DFT results

We ran r2SCAN+rVV10 on SrAu$_{2}$Al$_{2}$ (space group #129) and found that its field gradient Vzz at Al is -0.44 10²¹ V/m², its asymmetry η of the gradient at Al is 0.00 and its frequency of ²⁷Al's highest NQR line is 0.46 MHz.